Computed values

LiScZrAl<sub>3</sub> (R-3m, no. 166) by r2SCAN => unit-cell volume (hexagonal axes, Z = 6) 643.0 Å³
ordered ZrSi<sub>0.5</sub>Ge<sub>0.5</sub> (Pmc2<sub>1</sub>, no. 26) by PET-OMat-S (machine-learned potential) => unit cell volume 146.9 Å³, number of atoms in the cell 8, volume per atom 18.37 Å³
9R copper by MEAM (force field) => volume of the conventional unit cell (hexagonal axes, 9 atoms) 106.2 Å³
CdHg<sub>3</sub>S<sub>4</sub> (Pmm2, no. 25) by r2SCAN => cell volume 207.8 Å³, number of formula units Z 1
CsNaTiO3 (Cmcm) by r²SCAN+rVV10 => volume of the unit cell 371.5 Å³, number of atoms in the cell 24
calcium scandate (Cmcm, no. 63) by r2SCAN => unit cell volume (Z = 4) 331.2 Å³, volume per atom 11.83 Å³
GaAl<sub>4</sub>As<sub>5</sub> (I-4m2, no. 119) by MACE-MPA-0 (machine-learned potential) => cell volume V 468.9 Å³, number of formula units Z 2
Mg<sub>4</sub>CuGa (I422, no. 97) by PBEsol => volume of the conventional unit cell (Z = 2) 225.2 Å³
defect chalcopyrite cadmium gallium telluride (I-4, no. 82) by r2SCAN => unit cell volume (Z = 2) 459.3 Å³, volume per atom 32.81 Å³
Fe<sub>2</sub>PtNi<sub>9</sub> (Cmmm, no. 65) by EAM (force field) => volume of the conventional unit cell (24 atoms) 266.6 Å³
Ga2MoSe6 (P1) by r²SCAN+rVV10 => volume of the unit cell (Z = 8) 1758 Å³
AgTe (P-3m1, no. 164) by r²SCAN+D4 => conventional cell volume 110.5 Å³, number of formula units Z 2